DFT results

crystal & symmetry & case & method & remark & result & observed \\
\hline
Nb3 Pt2 Ti3 & R32 & - & r²SCAN & - & energy above hull 0.0 meV/atom; cohesive energy 6.21 eV/atom; states at Fermi level 0.53 per eV per atom; unenhanced Sommerfeld coefficient 10.00 mJ/(mol K²); density 10.21 g/cm³; formation energy with spin-orbit coupling -0.634 eV/atom & - \\
Ga5 V2 & P4/mbm & - & r²SCAN & - & energy above hull 0.0 meV/atom; cohesive energy 3.67 eV/atom; states at Fermi level 0.19 per eV per atom; unenhanced Sommerfeld coefficient 3.15 mJ/(mol K²); density 6.92 g/cm³ & Sommerfeld coefficient 16.73 mJ/(mol K²) \\
Mn2TeS6 & C2/m & - & r2SCAN+rVV10 & - & isochoric heat capacity (50 K) 38.7 J/(mol K); isochoric heat capacity (100 K) 108.0 J/(mol K); isochoric heat capacity (200 K) 180.0 J/(mol K); isochoric heat capacity (298 K) 202.5 J/(mol K); isochoric heat capacity (600 K) 218.7 J/(mol K); isochoric heat capacity (1000 K) 222.3 J/(mol K) & - \\
Fe5 P4 Zr3 & Pm & - & r²SCAN & - & energy above hull 70 meV/atom; cohesive energy 5.31 eV/atom; states at Fermi level 0.43 per eV per atom; unenhanced Sommerfeld coefficient 12.0 mJ/(mol K²); density 6.83 g/cm³ & - \\
amorphous C61H24B15 at 2.814 g/cm³ & - & - & r2SCAN+rVV10 & a learned potential made the glass; the glass is under strong stress & vibrational entropy at 300 K 0.440 k_B per atom; zero-point energy 205 meV/atom & - \\
Al1 Au6 Ru1 & P4/mmm & - & PBEsol+DMFT & - & electronic heat capacity coefficient γ 17.328 mJ/(mol K²) & - \\
beta-TaON & P21/c & - & r²SCAN & - & isochoric heat capacity (50 K) 6.3 J/(mol K); isochoric heat capacity (100 K) 19.2 J/(mol K); isochoric heat capacity (200 K) 39.9 J/(mol K); isochoric heat capacity (298 K) 52.8 J/(mol K); isochoric heat capacity (600 K) 67.5 J/(mol K); isochoric heat capacity (1000 K) 72.0 J/(mol K) & - \\
Ag1 Pt1 Sr2 & P4/mmm & - & r²SCAN & - & energy above hull 71 meV/atom; cohesive energy 3.58 eV/atom; states at Fermi level 0.50 per eV per atom; unenhanced Sommerfeld coefficient 4.72 mJ/(mol K²); density 7.39 g/cm³; formation energy with spin-orbit coupling -0.513 eV/atom & - \\
Hf3 Mo1 Ru2 & P4/mmm & - & PBEsol+DMFT & - & electronic heat capacity coefficient γ 10.464 mJ/(mol K²) & - \\
In1 Pd1 U1 & P-62m & - & r²SCAN & - & energy above hull 0.0 meV/atom; cohesive energy 4.47 eV/atom; states at Fermi level 0.73 per eV per atom; unenhanced Sommerfeld coefficient 5.13 mJ/(mol K²); density 11.3 g/cm³; formation energy with spin-orbit coupling -0.475 eV/atom & Sommerfeld coefficient 279.9 mJ/(mol K²) (ZrNiAl type, C/T at 1.5 K, in the magnetically ordered phase) \\
Co2PdSi2 & P3m1 & on the lattice of Co2NiSi2 & PBEsol+DMFT & - & electronic heat capacity coefficient γ 29.125 mJ/(mol K²) & - \\
La6 Pd1 Pt2 Ru1 & R3 & - & r²SCAN & - & energy above hull 66 meV/atom; cohesive energy 5.27 eV/atom; states at Fermi level 0.78 per eV per atom; unenhanced Sommerfeld coefficient 18.4 mJ/(mol K²); density 7.74 g/cm³; formation energy with spin-orbit coupling -0.716 eV/atom & - \\
In4 Sb3 Se1 & I-42m & - & r2SCAN+rVV10 & - & energy above hull 103 meV/atom; cohesive energy 2.92 eV/atom; states at Fermi level 0.26 per eV per atom; unenhanced Sommerfeld coefficient 4.88 mJ/(mol K²); density 5.44 g/cm³; formation energy with spin-orbit coupling -0.212 eV/atom & - \\
Al1 Co1 Rh1 & F-43m & at the lattice parameters of CoCuAl & PBEsol+DMFT & - & electronic heat capacity coefficient γ 42.00 mJ/(mol K²) & - \\
Ga1 Mg1 Rh2 Sc4 & R-3m & - & r²SCAN & - & energy above hull 89 meV/atom; cohesive energy 4.60 eV/atom; states at Fermi level 0.54 per eV per atom; unenhanced Sommerfeld coefficient 10.16 mJ/(mol K²); density 5.45 g/cm³ & - \\
Hf3Ni2Si3 & Cmcm & - & a learned potential, harmonic, on a structure that the potential relaxed and DFT didn't & - & ratio of the lowest phonon gap's upper edge to its lower (1 if there is no gap) by a learned potential 1.35; zero-point energy by a learned potential 41.3 meV per atom; vibrational entropy at 298 K by a learned potential 226.4 J/(mol K) & - \\